Simulation summary

NbNi2Si2 in I4/mmm was studied in DFT (r2SCAN), where its calculated VBM–CBM gap equals 0.00 eV.
Within B3PW91, La3LuSc2O9 in P3m1 (-1% equibiaxial strain in (0001)) is found to have a calculated VBM–CBM gap of 4.81 eV.